Computed values

At the PBEsol level, CuFr5O2Po (space group P4/mmm, #123) ([110] axis strained by +1.5%, remaining dimensions unchanged) (remark: without LO-TO splitting) shows a highest-frequency Γ mode without LO–TO splitting of 596 1/cm. According to r²SCAN, crystalline Ta3NbC4 on amorphous HfSiO4 with 7 O/nm² between them (remark: a learned potential made the glass) has a metal work function after separation from the dielectric of 5.032 eV. At the r²SCAN level, InZnZr (space group Cmmm, #65) shows a bare intraband plasma frequency ħω_p of 3.63 eV, a minimum unscreened plasma energy over polarizations of 2.95 eV, a lowest plasmon energy of 13.88 eV, a solar absorptance αs (opaque) of 47 %, a visible transmittance T_vis at a film thickness of 10 nm of 28 % and a hyperbolic bandwidth of 0.00 eV. According to r²SCAN, Al2ZnRh3 (space group P4/mmm, #123) has a calculated Eg of 0.00 eV. At the r2SCAN+rVV10 level, Eu2SI (space group R-3m, #166) shows a magnitude of ms(Eu) with SOC of 6.84 μ_B. At the HSE06 level, the boron-oxygen pair (B_Si–O_i) in diamond cubic silicon (space group Fd-3m, #227) shows a net magnetic moment of the defect with charge -1 of 0 μ_B. At the r²SCAN level, Nb2TaSiC4 (space group P3m1, #156) (P3m1 site ordering, fraction of unlike pairs = 10%) shows a formation enthalpy of -0.06 eV per atom. According to LDA, ordered HgGaSe1.5Te0.5 (space group R3m, #160) has a cell volume per atom of 27.5 Å3/atom.